First-principles data

CdSnCl4 [P2/m] | r²SCAN+rVV10 | Cd 4d orbital occupancy per atom: 10 | barycentre of the filled part of the Cd 4d band referenced to the valence band edge E_v: -7.74 eV | Sn 5s orbital occupancy per atom: 2.0 | barycentre of the filled part of the Sn 5s band referenced to the valence band edge E_v: -4.51 eV | Sn 5p orbital occupancy per atom: 1.3 | Cl 3p orbital occupancy per atom: 5.5
arsenopyrite iron arsenic sulfide, P substituting for S (PS) | r²SCAN with HSE06 band edges | ZPL of the conduction-band-to-defect transition (initial charge state 0): 0.73 eV | d_FC (electron capture, initial charge state 0): 0.16 eV | mean phonon energy of the q → q − 1 electron-capture transition with q = 0: 43 meV | lower limit of the Huang-Rhys parameter for electron capture at q = 0: 3.7 | classical electron capture barrier for charge state 0: 0.53 eV | emission peak energy for radiative electron capture in charge state 0: 0.58 eV